Calculated properties

1. orthorhombic CdMg2STe2 (C222): DFT (PBEsol) cell volume V 317.1 Å³, number of formula units Z 2
2. 3R-InSe: r2SCANh cell volume V (hexagonal axes, 12 atoms) 367.1 Å³
3. orthorhombic Au7Cu (Cmmm): DFT (PBEsol) cell volume V 261.7 Å³, number of formula units Z 2
4. rhombohedral InPbTe (R-3m): r2SCAN+rVV10 cell volume V (hexagonal axes, 18 atoms) 676.3 Å³
5. trigonal Rb2LaScS4 (P-3m1): DFT (PBEsol) cell volume V 213.0 Å³, number of atoms in the cell 8, volume per atom 26.62 Å³
6. rhombohedral Ca2Ni16Zn (R3m): DFT (r2SCAN) cell volume V (hexagonal axes) 709.6 Å³, number of atoms in the cell 57, volume per atom 12.45 Å³
7. monoclinic SnGe (C2/m): GFN1-xTB (tight binding) cell volume V 451.2 Å³, number of formula units Z 8
8. MnS2 (P21/c): DFT (r2SCAN) cell volume V 162.5 Å³, number of formula units Z 4
9. hexagonal Sc2Mg3Ga2B8 (P-6m2): DFT (r2SCAN) cell volume V (Z = 1) 175.5 Å³
10. rhombohedral Pb7S2Se2Te3 (R-3m): DFT (PBEsol) cell volume V (hexagonal axes, Z = 3) 1243 Å³
11. rhombohedral Ti3C2 (R3m): LAK cell volume V (hexagonal axes, 15 atoms) 186.8 Å³
12. orthorhombic Bi2TiO5 (Cmc21): DFT (r2SCAN) cell volume V 496.0 Å³, number of formula units Z 4